Calculations on sodium monophosphide (NaP) (P212121, orthorhombic) with strained cells' stresses (r²SCAN) yield a longitudinal elastic modulus (AMSET input) of 50 GPa.
Calculations on interstitial N in NbGeSb (P4/nmm) with r2SCAN yield an Eb of one added N atom of -2.02 eV, a volume change on inserting one N atom of 14.3 Å³ and a change in total magnetization of the cell upon insertion of one N atom of 0.00 μ_B.
Calculations on V12P7 (P-6, hexagonal) with r2SCAN yield an Im ε_inter at ħω = 3 eV of 13 and an Im ε_inter at ħω = 5 eV of 11.
With N12, we obtain for ordered LaZnAl0.5Ga0.5 (Cm, monoclinic) a V/N of 22.1 Å³/atom.
With r²SCAN+rVV10, we obtain for Tl2MnSiS4 (C2/c, monoclinic) a principal EFG component Vzz at the Si site of -0.33 ×10²¹ V/m² and an asymmetry parameter of the electric field gradient at Si of 0.07.
Calculations on SbF4 (P21/c, monoclinic) with r²SCAN+rVV10 yield a m*h,b of 3.3 m_0, a mh* (15° from c*) of 4.7 m_0 and an effective hole mass along a direction 15° from the a axis of 11 m_0.
With r²SCAN+rVV10 with HSE06 band edges, we obtain for Cu3Au (111)/monolayer GaS (remark: this method failed a lab check: a barrier's change between two contacts, against spectra) a barrier height ΦBn of 0.577 eV and a barrier height ΦBp of 2.70 eV.
Calculations on Te at the As position (Te_As) in Ba3Si2As4 (C2/c, monoclinic) (site (0.24, 0.43, 0.25), multiplicity 8, Wyckoff letter f) with DD-RSH-CAM yield a trap level Et − Ev (1+/0) of 1.41 eV and a trap depth Ec − Et (1+/0) of 0.02 eV.